First-principles data

Formula & Symmetry & Case & Method & Result \\
\hline
orthorhombic VInO$_4$ & - & - & r2SCAN & theoretical Kane energy parameter of the lowest vertical band-to-band transition 0.00 eV \\
PtBr4 & I41/a & gap: HSE06, wavelength: 589, thickness: 500 & r2SCAN+rVV10 & theoretical Kane energy parameter of the lowest vertical band-to-band transition 0.17 eV \\
cassiterite (SnO$_2$) & - & - & r2SCAN+rVV10 & theoretical Kane energy parameter of the lowest vertical band-to-band transition 0.00 eV; theoretical absorption onset relative to the band gap 0.80 eV \\
LaTh2PS4 & Pna21 & gap: G0W0, wavelength: 589, thickness: 500 & r2SCAN+rVV10 & theoretical Kane energy parameter of the lowest vertical band-to-band transition 0.17 eV \\
NaTiON & Pmmn & gap: HSE06, wavelength: 589, thickness: 500 & r2SCAN & theoretical Kane energy parameter of the lowest vertical band-to-band transition 2.08 eV \\
triclinic Sn$_2$GaBr$_5$ & No. 2 & - & r2SCAN+rVV10 & theoretical Kane energy parameter of the lowest vertical band-to-band transition 0.00 eV \\
monoclinic SnOF$_2$ & No. 15 & - & r2SCAN+rVV10 & theoretical Kane energy parameter of the lowest vertical band-to-band transition 0.70 eV \\
SbSI & C2/m & - & r2SCAN+rVV10 & theoretical Kane energy parameter of the lowest vertical band-to-band transition 2.55 eV; theoretical absorption onset relative to the band gap 0.22 eV \\
rhombohedral SnPtS & No. 146 & - & r2SCAN & theoretical Kane energy parameter of the lowest vertical band-to-band transition 0.32 eV; theoretical absorption onset relative to the band gap 0.32 eV \\
tetragonal LiAlS$_2$O$_8$ & No. 81 & gap: HSE06, wavelength: 589, thickness: 500 & r2SCAN & theoretical Kane energy parameter of the lowest vertical band-to-band transition 0.00 eV \\